Computed values

At the r2SCAN+rVV10 level, CsEuS2 (space group P6_3/mmc, no. 194) shows a permittivity at 633 nm (ε1) of 4.2 and a permittivity at 633 nm (ε2) of 1.6.

At the DFT (PBEsol) level, KMgSb (space group P4/nmm, no. 129) (remark: without LO-TO splitting) shows a highest zone-center phonon of 266 cm-1.

At the HSE06 hybrid DFT level, a Zr-on-Ga substitution in beta-gallium oxide shows a net spin moment (charge +1) of 0 μB.

According to r2SCAN+rVV10, Fm-3m TiN(100) on Pnma Tl2BeF4(001) (remark: this method failed a lab check: work of separation) has a work of separation of 0.606 J/m².

According to DFT-LDA, a Zr3S(100) slab (space group I-4, no. 82) (10.7 Å film) has a density of states within about 0.2 eV of the Fermi level of 1.087 states/eV per atom.

At the r2SCAN meta-GGA level, the (102) surface of Sc3RuRh2Ge3 (space group Amm2) (ending in 2 Ge over 2 Sc) shows a work function of 3.96 eV.

At the DFT-LDA level, Co3TlAl2 (space group P4/mmm, no. 123) shows an elastic constant C33 of 264.3 GPa, an elastic constant C44 of 92.86 GPa, a Poisson's ratio (Hill average) of 0.288, a longitudinal speed of sound in a polycrystal of 5.585 km/s, a transverse speed of sound in a polycrystal of 3.047 km/s and an elastic Debye temperature of 437.4 K.

According to r2SCAN+SOC, Rb2SiH4 (space group P2_1/m, no. 11) has a valence spin splitting of 0.00 meV, a valence spin splitting coefficient α of 0.00 eV Å, a conduction spin splitting of 0.00 meV and a conduction spin splitting coefficient α of 0.00 eV Å.

According to r2SCAN meta-GGA, NaTa3Ir3CuSnGeSb2 (space group R3m, no. 160) has a formation energy of -0.45 eV/atom.

At the r2SCAN+SOC level, a neutral missing Ir atom (site 1 of 3) in Ta3Ir5 (space group Cmmm, no. 65) (32-atom cell) shows a density of states within about 0.4 eV of the Fermi level of 0.608 states/eV per atom.

According to r2SCAN meta-GGA, HfZrFe2 (space group Fm-3m) has a reflectance (450 nm) of 50 %, a reflectance (550 nm) of 51 %, a reflectance (633 nm) of 53 % and a reflectance (650 nm) of 54 %.

At the r2SCAN+rVV10 with HSE06 band edges level, a cubic ThO2(111)/trigonal La2O3(0001) junction shows a valence offset (film less substrate) of 0.145 eV and a conduction offset (film less substrate) of 0.902 eV.

At the BEEF-vdW level, a (10-10) slab of magnesium oxide (MgO) (space group P6_3mc, no. 186) (11.3 Å film) shows a surface electron affinity of 3.43 eV. Measurements on MgO (rocksalt, Fm-3m) find a surface electron affinity of 0.85 eV (300 K).

According to HSE06+D3(BJ), InAsS3 (space group C2/m, no. 12) has a lowest optical phonon at the zone centre (negative if imaginary) of -131.2 cm⁻¹.

At the DFT (PBEsol) level, CuGaCl4 (space group I-4, no. 82) (+1% biaxial strain in the (001) plane) shows a lowest optical phonon at the zone centre (negative if imaginary) of 51.61 cm⁻¹, a mean electronic relative permittivity of 3.358, a long-wavelength refractive index (mean over directions) of 1.832 and a birefringence (extraordinary less ordinary index) of 0.076.

At the r2SCAN meta-GGA level, Zr5Fe4Zn (space group P4/mmm, no. 123) shows a magnetic moment of 0.00 μB/atom.

At the r2SCAN meta-GGA level, SrAg2PbGe (space group Imm2) shows a volume of 24.4 Å³/atom.

At the DFT (PBEsol) level, Lu2Sc2Ag3Al (space group P-4m2, no. 115) shows a formation energy of -0.33 eV/atom.

At the r2SCAN+rVV10 level, orthorhombic Ti3B4(001) deposited on tetragonal CoPt(100) shows a work of separation of 4.59 J/m², a shortest distance across of 2.25 Å and a contact potential of -0.912 eV.

At the r2SCAN meta-GGA level, Co6Ga5Ge (space group Cmmm, no. 65) shows an electrons per atom (filled shells, Co 3d) of 8.0, a band centre from the Fermi level (filled shells, Co 3d) of -1.99 eV, an electrons per atom (filled shells, Ga 4s) of 1.0, a band centre from the Fermi level (filled shells, Ga 4s) of -7.98 eV, an electrons per atom (filled shells, Ga 4p) of 2.4 and a band centre from the Fermi level (filled shells, Ga 4p) of -4.83 eV.

At the HSE06 hybrid DFT level, Ag5SbS6 (space group C2/m, no. 12) shows a calculated band gap of 0.00 eV.

At the r2SCAN+rVV10 level, Sr3Bi2Te2S4 (space group R-3m) shows a shear modulus of 23 GPa and a Young's modulus of 58 GPa.

According to r2SCAN with HSE06's opening, amorphous SiO2/largely crystalline HfO2 with a layer of Rb oxide at 10.9×10¹⁴ cations/cm² (remark: a learned potential made the glass; this method failed its lab check) has a calculated slab gap of 3.337 eV.

According to r2SCAN meta-GGA, SrCu5P2 (space group Immm) has a mean Bader charge (Sr) of 1.37 e, a mean Bader charge (Cu) of 0.08 e and a mean Bader charge (P) of -0.87 e.

At the PET-OMat-S (machine-learned potential) level, Lu4ZrAg5 (space group P4/mmm) shows an elastic constant C44 of 37.04 GPa, a Poisson's ratio (Hill average) of 0.343, a longitudinal speed of sound in a polycrystal of 3.326 km/s, a transverse speed of sound in a polycrystal of 1.627 km/s and an elastic Debye temperature of 194.0 K.

According to r2SCAN meta-GGA, Nb2Cr2C3 (space group C2/m) has a quadrupole coupling size (Cr) of 14.1 MHz and a highest NQR line (Cr) of 7.16 MHz.

At the SOGGA level, the (110) surface of TaW2Mo (space group Fm-3m) (6.7 Å film) (remark: doubtful: it includes the strain energy of another functional's geometry) shows a surface energy of 3.62 J/m2.

At the r2SCAN meta-GGA level, Ti12SnSb3 (space group Pmmm, no. 47) shows a resistivity times mean free path along worst axis of 20.7 ×10⁻¹⁶ Ω m² and a spin polarisation of current of 30 %.

At the r2SCAN meta-GGA level, EuZn2Si2 (space group I4/mmm, no. 139) shows a mean interband ε2 from 800 to 2500 nm of 21.

According to r2SCAN+rVV10, K3IBrCl (space group P2_1/m, no. 11) has an electron effective mass of 0.40 m_e.

At the r2SCAN meta-GGA level, a Fe2AlGe(001) slab (space group P4/mmm, no. 123) (terminated by a half-occupied layer of Fe, with AlGe beneath) shows a surface energy of 1.80 J/m2.

At the r2SCANh level, Ag16Cd8RhSi7O32 (space group P1, no. 1) shows a density of 6.74 g/cm³ and an energy above competing phases of 83 meV/atom.